First-principles data

When fluorite-type LuH2 [#225] (+2.25% biaxial strain in the (001) plane) is calculated with vdW-DF-cx, the lowest optical phonon frequency at Γ (imaginary shown as negative) is 949.1 cm^-1.
When Ge2N2O [#36] is calculated with PBEsol, the lowest optical phonon frequency at Γ (imaginary shown as negative) is 136.5 cm^-1 and the average ε∞ is 4.105.